Simulation summary

## Pd$_{2}$MgThGe$_{2}$ (#164)
r²SCAN results
ħω_p: 4.76 eV
Fermi-surface rms average of v$_{F}$: 5.64 ×10⁵ m/s
λ × ρ$_{0}$: 13.3 ×10⁻¹⁶ Ω m²
minimum unscreened plasma frequency: 4.75 eV
Drude plasma energy (maximum over directions): 4.76 eV
figure of merit ρλ along the optimal transport axis: 13.3 ×10⁻¹⁶ Ω m²

## Sc2MoGa5 (I4mm)
r²SCAN results
ħω_p: 3.07 eV
Fermi-surface rms average of v$_{F}$: 3.66 ×10⁵ m/s
λ × ρ$_{0}$: 21.3 ×10⁻¹⁶ Ω m²
minimum unscreened plasma frequency: 2.92 eV
Drude plasma energy (maximum over directions): 3.15 eV
figure of merit ρλ along the optimal transport axis: 20.4 ×10⁻¹⁶ Ω m²

## Fe$_{4}$NbTi (#216)
r²SCAN results
ħω_p: 3.52 eV
Fermi-surface rms average of v$_{F}$: 2.75 ×10⁵ m/s
λ × ρ$_{0}$: 11.5 ×10⁻¹⁶ Ω m²
spin polarisation of the current: -5 %

## SnAu$_{2}$Cu$_{2}$ (#127)
r²SCAN results
ħω_p: 6.59 eV
Fermi-surface rms average of v$_{F}$: 9.79 ×10⁵ m/s
λ × ρ$_{0}$: 11.7 ×10⁻¹⁶ Ω m²
minimum unscreened plasma frequency: 6.42 eV
Drude plasma energy (maximum over directions): 6.67 eV
figure of merit ρλ along the optimal transport axis: 11.5 ×10⁻¹⁶ Ω m²

## ZrZn22 (Fd-3m)
r²SCAN results
ħω_p: 3.60 eV
Fermi-surface rms average of v$_{F}$: 6.32 ×10⁵ m/s
λ × ρ$_{0}$: 26.4 ×10⁻¹⁶ Ω m²

## Al$_{2}$Y$_{5}$As (#140)
r²SCAN results
ħω_p: 1.73 eV
Fermi-surface rms average of v$_{F}$: 1.95 ×10⁵ m/s
λ × ρ$_{0}$: 35.6 ×10⁻¹⁶ Ω m²
minimum unscreened plasma frequency: 1.65 eV
Drude plasma energy (maximum over directions): 1.87 eV
figure of merit ρλ along the optimal transport axis: 30.3 ×10⁻¹⁶ Ω m²

## Ga$_{4}$IrRhSc$_{2}$ (#38)
r²SCAN results
ħω_p: 4.78 eV
Fermi-surface rms average of v$_{F}$: 5.17 ×10⁵ m/s
λ × ρ$_{0}$: 11.7 ×10⁻¹⁶ Ω m²
minimum unscreened plasma frequency: 4.34 eV
Drude plasma energy (maximum over directions): 5.39 eV
figure of merit ρλ along the optimal transport axis: 9.52 ×10⁻¹⁶ Ω m²

## Al$_{3}$CuSc$_{6}$ (#11)
r²SCAN results
ħω_p: 1.65 eV
Fermi-surface rms average of v$_{F}$: 1.74 ×10⁵ m/s
λ × ρ$_{0}$: 34.3 ×10⁻¹⁶ Ω m²
minimum unscreened plasma frequency: 1.35 eV
Drude plasma energy (maximum over directions): 1.86 eV
figure of merit ρλ along the optimal transport axis: 26.7 ×10⁻¹⁶ Ω m²

## Sn$_{2}$Rh$_{2}$La (#129)
r²SCAN results
ħω_p: 3.98 eV
Fermi-surface rms average of v$_{F}$: 4.63 ×10⁵ m/s
λ × ρ$_{0}$: 15.1 ×10⁻¹⁶ Ω m²
minimum unscreened plasma frequency: 2.42 eV
Drude plasma energy (maximum over directions): 4.56 eV
figure of merit ρλ along the optimal transport axis: 11.5 ×10⁻¹⁶ Ω m²

## AlZr$_{5}$ (#65)
r²SCAN results
ħω_p: 3.10 eV
Fermi-surface rms average of v$_{F}$: 2.61 ×10⁵ m/s
λ × ρ$_{0}$: 14.5 ×10⁻¹⁶ Ω m²
minimum unscreened plasma frequency: 3.04 eV
Drude plasma energy (maximum over directions): 3.13 eV
figure of merit ρλ along the optimal transport axis: 13.2 ×10⁻¹⁶ Ω m²

## Sn$_{2}$Ag$_{5}$Te$_{7}$ (#5)
r²SCAN+rVV10 results
ħω_p: 1.89 eV
Fermi-surface rms average of v$_{F}$: 3.47 ×10⁵ m/s
λ × ρ$_{0}$: 51.5 ×10⁻¹⁶ Ω m²
minimum unscreened plasma frequency: 1.56 eV
Drude plasma energy (maximum over directions): 2.07 eV
figure of merit ρλ along the optimal transport axis: 42.8 ×10⁻¹⁶ Ω m²

## PaLaK$_{2}$Te$_{4}$ (#10)
r²SCAN+rVV10 results
ħω_p: 0.67 eV
Fermi-surface rms average of v$_{F}$: 1.54 ×10⁵ m/s
λ × ρ$_{0}$: 183 ×10⁻¹⁶ Ω m²
minimum unscreened plasma frequency: 0.34 eV
Drude plasma energy (maximum over directions): 0.87 eV
figure of merit ρλ along the optimal transport axis: 109 ×10⁻¹⁶ Ω m²

## Pd$_{9}$Fe$_{2}$Sc (#123)
r²SCAN results
ħω_p: 3.82 eV
Fermi-surface rms average of v$_{F}$: 4.04 ×10⁵ m/s
λ × ρ$_{0}$: 16.8 ×10⁻¹⁶ Ω m²
minimum unscreened plasma frequency: 3.44 eV
Drude plasma energy (maximum over directions): 3.99 eV
figure of merit ρλ along the optimal transport axis: 15.4 ×10⁻¹⁶ Ω m²

## CrMnFe (P3m1)
r²SCAN results
ħω_p: 4.41 eV
Fermi-surface rms average of v$_{F}$: 3.82 ×10⁵ m/s
λ × ρ$_{0}$: 10.2 ×10⁻¹⁶ Ω m²
minimum unscreened plasma frequency: 3.85 eV
Drude plasma energy (maximum over directions): 5.35 eV
figure of merit ρλ along the optimal transport axis: 7.10 ×10⁻¹⁶ Ω m²

## RuCoYSi2 (I-4m2)
r²SCAN results
ħω_p: 4.69 eV
Fermi-surface rms average of v$_{F}$: 5.96 ×10⁵ m/s
λ × ρ$_{0}$: 13.6 ×10⁻¹⁶ Ω m²
minimum unscreened plasma frequency: 4.00 eV
Drude plasma energy (maximum over directions): 5.83 eV
figure of merit ρλ along the optimal transport axis: 9.01 ×10⁻¹⁶ Ω m²

## Pd5AgAu6 (Cmmm)
r²SCAN results
ħω_p: 5.71 eV
Fermi-surface rms average of v$_{F}$: 7.72 ×10⁵ m/s
λ × ρ$_{0}$: 12.7 ×10⁻¹⁶ Ω m²
minimum unscreened plasma frequency: 4.97 eV
Drude plasma energy (maximum over directions): 6.24 eV
figure of merit ρλ along the optimal transport axis: 10.5 ×10⁻¹⁶ Ω m²

## GaHf$_{2}$Ge$_{3}$ (#38)
r²SCAN results
ħω_p: 4.21 eV
Fermi-surface rms average of v$_{F}$: 7.21 ×10⁵ m/s
λ × ρ$_{0}$: 21.2 ×10⁻¹⁶ Ω m²
minimum unscreened plasma frequency: 3.21 eV
Drude plasma energy (maximum over directions): 5.40 eV
figure of merit ρλ along the optimal transport axis: 13.9 ×10⁻¹⁶ Ω m²

## VNbAs$_{2}$ (#62)
r²SCAN results
ħω_p: 0.75 eV
Fermi-surface rms average of v$_{F}$: 1.91 ×10⁵ m/s
λ × ρ$_{0}$: 196 ×10⁻¹⁶ Ω m²
minimum unscreened plasma frequency: 0.62 eV
Drude plasma energy (maximum over directions): 0.86 eV
figure of merit ρλ along the optimal transport axis: 156 ×10⁻¹⁶ Ω m²

## Y5Zn2Te (I4/mcm)
r²SCAN results
ħω_p: 1.87 eV
Fermi-surface rms average of v$_{F}$: 2.39 ×10⁵ m/s
λ × ρ$_{0}$: 37.0 ×10⁻¹⁶ Ω m²
minimum unscreened plasma frequency: 1.55 eV
Drude plasma energy (maximum over directions): 2.39 eV
figure of merit ρλ along the optimal transport axis: 23.8 ×10⁻¹⁶ Ω m²

## CuLa$_{2}$GeN (#11)
r²SCAN results
ħω_p: 2.00 eV
Fermi-surface rms average of v$_{F}$: 3.05 ×10⁵ m/s
λ × ρ$_{0}$: 40.5 ×10⁻¹⁶ Ω m²
minimum unscreened plasma frequency: 1.23 eV
Drude plasma energy (maximum over directions): 2.85 eV
figure of merit ρλ along the optimal transport axis: 21.9 ×10⁻¹⁶ Ω m²

## Zn$_{6}$Au$_{5}$La$_{3}$ (#71)
r²SCAN results
ħω_p: 3.84 eV
Fermi-surface rms average of v$_{F}$: 5.04 ×10⁵ m/s
λ × ρ$_{0}$: 18.4 ×10⁻¹⁶ Ω m²
minimum unscreened plasma frequency: 3.18 eV
Drude plasma energy (maximum over directions): 4.68 eV
figure of merit ρλ along the optimal transport axis: 13.1 ×10⁻¹⁶ Ω m²

## GaCo$_{4}$Nb (#216)
r²SCAN results
ħω_p: 2.64 eV
Fermi-surface rms average of v$_{F}$: 1.95 ×10⁵ m/s
λ × ρ$_{0}$: 14.5 ×10⁻¹⁶ Ω m²
spin polarisation of the current: -63 %

## InSb$_{2}$Se (#8)
r²SCAN+rVV10 results
ħω_p: 2.64 eV
Fermi-surface rms average of v$_{F}$: 5.73 ×10⁵ m/s
λ × ρ$_{0}$: 44.4 ×10⁻¹⁶ Ω m²
minimum unscreened plasma frequency: 2.24 eV
Drude plasma energy (maximum over directions): 3.06 eV
figure of merit ρλ along the optimal transport axis: 36.2 ×10⁻¹⁶ Ω m²

## Hf6CrBi2 (P-62m)
r²SCAN results
ħω_p: 2.60 eV
Fermi-surface rms average of v$_{F}$: 3.21 ×10⁵ m/s
λ × ρ$_{0}$: 24.6 ×10⁻¹⁶ Ω m²
minimum unscreened plasma frequency: 1.61 eV
Drude plasma energy (maximum over directions): 3.89 eV
figure of merit ρλ along the optimal transport axis: 11.0 ×10⁻¹⁶ Ω m²

## Pt$_{3}$PdSr$_{2}$Sb$_{4}$ (#115)
r²SCAN results
ħω_p: 3.89 eV
Fermi-surface rms average of v$_{F}$: 5.32 ×10⁵ m/s
λ × ρ$_{0}$: 20.1 ×10⁻¹⁶ Ω m²
minimum unscreened plasma frequency: 3.00 eV
Drude plasma energy (maximum over directions): 4.26 eV
figure of merit ρλ along the optimal transport axis: 16.3 ×10⁻¹⁶ Ω m²

## Sc6CrBi2 (P-62m)
r²SCAN results
ħω_p: 1.44 eV
Fermi-surface rms average of v$_{F}$: 3.06 ×10⁵ m/s
λ × ρ$_{0}$: 74.8 ×10⁻¹⁶ Ω m²
minimum unscreened plasma frequency: 1.06 eV
Drude plasma energy (maximum over directions): 2.00 eV
figure of merit ρλ along the optimal transport axis: 39.6 ×10⁻¹⁶ Ω m²

## Pd2Si3 (P63/mmc)
r²SCAN results
ħω_p: 6.47 eV
Fermi-surface rms average of v$_{F}$: 10.2 ×10⁵ m/s
λ × ρ$_{0}$: 12.3 ×10⁻¹⁶ Ω m²
minimum unscreened plasma frequency: 6.02 eV
Drude plasma energy (maximum over directions): 6.69 eV
figure of merit ρλ along the optimal transport axis: 11.4 ×10⁻¹⁶ Ω m²

## BaAu3In4 (P4/mmm)
r²SCAN results
ħω_p: 5.51 eV
Fermi-surface rms average of v$_{F}$: 8.54 ×10⁵ m/s
λ × ρ$_{0}$: 14.4 ×10⁻¹⁶ Ω m²
minimum unscreened plasma frequency: 4.30 eV
Drude plasma energy (maximum over directions): 6.02 eV
figure of merit ρλ along the optimal transport axis: 12.0 ×10⁻¹⁶ Ω m²

## BaNiIn (C2/m)
r²SCAN results
ħω_p: 3.04 eV
Fermi-surface rms average of v$_{F}$: 4.22 ×10⁵ m/s
λ × ρ$_{0}$: 24.4 ×10⁻¹⁶ Ω m²
minimum unscreened plasma frequency: 1.77 eV
Drude plasma energy (maximum over directions): 4.21 eV
figure of merit ρλ along the optimal transport axis: 13.9 ×10⁻¹⁶ Ω m²

## Y$_{3}$O (#167)
r²SCAN results
ħω_p: 1.52 eV
Fermi-surface rms average of v$_{F}$: 1.54 ×10⁵ m/s
λ × ρ$_{0}$: 36.0 ×10⁻¹⁶ Ω m²
minimum unscreened plasma frequency: 1.30 eV
Drude plasma energy (maximum over directions): 1.62 eV
figure of merit ρλ along the optimal transport axis: 34.0 ×10⁻¹⁶ Ω m²

## Y2CoNi (P21/m)
r²SCAN results
ħω_p: 2.10 eV
Fermi-surface rms average of v$_{F}$: 2.57 ×10⁵ m/s
λ × ρ$_{0}$: 30.7 ×10⁻¹⁶ Ω m²
minimum unscreened plasma frequency: 1.95 eV
Drude plasma energy (maximum over directions): 2.23 eV
figure of merit ρλ along the optimal transport axis: 27.6 ×10⁻¹⁶ Ω m²

## Fe$_{2}$Ti$_{4}$Si$_{5}$ (#72)
r²SCAN results
ħω_p: 1.66 eV
Fermi-surface rms average of v$_{F}$: 1.78 ×10⁵ m/s
λ × ρ$_{0}$: 34.2 ×10⁻¹⁶ Ω m²
minimum unscreened plasma frequency: 1.14 eV
Drude plasma energy (maximum over directions): 2.07 eV
figure of merit ρλ along the optimal transport axis: 23.7 ×10⁻¹⁶ Ω m²